Calculated properties

Calculations on tetragonal HgIn2Te4 (space group I-42m) with LDA yield a static k value of 17.1. In experiments on HgIn2Te4 (I-42m), the static permittivity is 9.64 (defect stannite, single crystal, along c, 300 K, infrared reflectivity).
Calculations on trigonal SrAl2Ge2O8 (space group P-3) with WC (remark: doubtful: it includes the strain energy of another functional's geometry) yield a formation energy of -2.45 eV atom⁻¹.